Formula, Symmetry, Theory, Result
LaY4Se6, Cmcm, r2SCAN+rVV10, minimum Y–Se interatomic distance 2.83 Å; minimum La–Se interatomic distance 2.98 Å
stoiberite (Cu5V2O10), -, r²SCAN, minimum V–O interatomic distance 1.65 Å; minimum Cu–O interatomic distance 1.88 Å
sodium silver cadmium chloride (NaAgCdCl4), No. 74, r2SCAN+rVV10, minimum Ag–Cl interatomic distance 2.54 Å; minimum Cd–Cl interatomic distance 2.57 Å; minimum Na–Cl interatomic distance 2.71 Å
Rh2FeAl, P4/mmm, r²SCAN, minimum Rh–Al interatomic distance 2.58 Å; minimum Rh–Fe interatomic distance 2.59 Å
promethium actinium sulfide (PmAcS3), No. 62, r2SCAN+rVV10, minimum Pm–S interatomic distance 2.84 Å; minimum Ac–S interatomic distance 2.96 Å
intermetallic Ni3CuAl2, No. 65, r²SCAN, minimum Ni–Al interatomic distance 2.47 Å; minimum Ni–Cu interatomic distance 2.47 Å
barite-type CaSO4, -, r²SCAN, minimum S–O interatomic distance 1.46 Å; minimum Ca–O interatomic distance 2.31 Å
Ba2NiZn3Ge4, P-4m2, r²SCAN, minimum Ni–Ge interatomic distance 2.53 Å; minimum Zn–Ge interatomic distance 2.53 Å; minimum Ba–Ni interatomic distance 3.40 Å
AgAlP2S6, No. 43, r²SCAN, minimum P–S interatomic distance 2.02 Å; minimum Al–S interatomic distance 2.41 Å; minimum Ag–S interatomic distance 2.78 Å
LuTeCl, Pmmn, r2SCAN+rVV10, minimum Lu–Cl interatomic distance 2.61 Å; minimum Lu–Te interatomic distance 2.98 Å
intermetallic MgRh2Ir, No. 44, r²SCAN, minimum Mg–Rh interatomic distance 2.63 Å; minimum Rh–Ir interatomic distance 2.67 Å
Sc8RhAg2, C2/m, r²SCAN, minimum Sc–Rh interatomic distance 2.66 Å; minimum Sc–Ag interatomic distance 2.70 Å
ordered CaGa0.5Al0.5, No. 123, r²SCAN, minimum Ca–Ga interatomic distance 3.16 Å; minimum Ca–Al interatomic distance 3.22 Å
intermetallic Y2Ru2In, No. 127, r²SCAN, minimum Ru–Ru interatomic distance 2.47 Å; minimum Ru–In interatomic distance 2.80 Å; minimum Y–Ru interatomic distance 2.91 Å
C16H20FNO2, No. 1, r2SCAN+rVV10, minimum C–H interatomic distance 1.08 Å; minimum C–O interatomic distance 1.22 Å; minimum C–C interatomic distance 1.33 Å; minimum C–N interatomic distance 1.35 Å; minimum C–F interatomic distance 1.43 Å
CoCrCl6, C2, r2SCAN+U+rVV10, minimum Co–Cl interatomic distance 2.26 Å; minimum Cr–Cl interatomic distance 2.34 Å
potassium barium bismuth oxide (KBa4Bi3O), No. 140, r2SCAN+rVV10, minimum Ba–O interatomic distance 2.54 Å; minimum Bi–Bi interatomic distance 3.06 Å; minimum K–Bi interatomic distance 3.58 Å; minimum Ba–Bi interatomic distance 3.61 Å
CaAgF3, Cmmm, r²SCAN, minimum Ca–F interatomic distance 2.24 Å; minimum Ag–F interatomic distance 2.27 Å
C13H12HgN8, No. 2, r2SCAN+rVV10, minimum C–H interatomic distance 1.08 Å; minimum N–N interatomic distance 1.15 Å; minimum C–N interatomic distance 1.28 Å; minimum C–C interatomic distance 1.38 Å; minimum Hg–N interatomic distance 2.16 Å
C6H19N7O4, No. 2, r2SCAN+rVV10, minimum H–N interatomic distance 1.01 Å; minimum C–H interatomic distance 1.09 Å; minimum C–O interatomic distance 1.24 Å; minimum C–N interatomic distance 1.33 Å
intermetallic BaSrZnGa, No. 216, r²SCAN, minimum Ba–Ga interatomic distance 3.45 Å; minimum Sr–Zn interatomic distance 3.45 Å
intermetallic ScMg2In, No. 123, r²SCAN, minimum Mg–Mg interatomic distance 3.09 Å; minimum Sc–In interatomic distance 3.09 Å
FePS3, No. 2, r2SCAN+rVV10, minimum P–S interatomic distance 2.02 Å; minimum Fe–S interatomic distance 2.42 Å
indium tin antimonide (InSnSb), No. 186, r2SCAN+rVV10, minimum Sn–Sb interatomic distance 2.99 Å; minimum In–Sb interatomic distance 3.09 Å